First-principles data

We ran DFT (r2SCAN) on La2Pt2Al [C2/c] and found that its bulk modulus B0 is 96 GPa.

When K2SrZn2Se3S [P1] (P1 order with 44% unlike pairs) is calculated with SevenNet-0 (machine-learned potential), the bulk modulus B0 is 23 GPa.

We ran DFT (r2SCAN) on La6Mg23As [Fm-3m, No. 225] and found that its bulk modulus B0 is 41 GPa.

When HfZrP2S2 [Imm2, No. 44] is calculated with DFT (r2SCAN), the bulk modulus B0 is 123 GPa.

We ran DFT (r2SCAN) on MnFe2Ni9 [P-3m1, No. 164] and found that its bulk modulus B0 is 204 GPa.

We ran MACE-MPA-0 (machine-learned potential) on CrFe2Rh [I4/mmm, No. 139] and found that its bulk modulus B0 is 149 GPa.

We ran DFT (r2SCAN) on Sm2RhGe2 [C2/m, No. 12] and found that its bulk modulus B0 is 95 GPa.

We ran r²SCAN+rVV10 on BaCaBi [I4/mmm, No. 139] and found that its bulk modulus B0 is 30 GPa.

We ran DFT (r2SCAN) on CaNbN2 [R-3m, No. 166] and found that its bulk modulus B0 is 206 GPa.

When Sc3PdSe [Cmcm, No. 63] is calculated with DFT (r2SCAN), the bulk modulus B0 is 83 GPa.

We ran DFT (r2SCAN) on Cu2TiTe3 [C2/m] and found that its bulk modulus B0 is 46 GPa.

We ran DFT (r2SCAN) on Sc5Pd4Ga [P4/mmm, No. 123] and found that its bulk modulus B0 is 113 GPa.